Computed values

Within r2SCAN+rVV10, orthorhombic Sb₂Se₃ [Fdd2] is found to have a total-energy difference E(nonpolar reference) − E(polar) of 92.9 meV per atom.